Computed values

DFT (r2SCAN) gives thallium manganese ruthenium oxide (TlMnRuO6) (P312) a hull distance of 0.0 meV per atom, an E_coh of 4.50 eV per atom, a crystal density of 7.28 g/cm^3 and a formation energy with SOC of -1.303 eV per atom.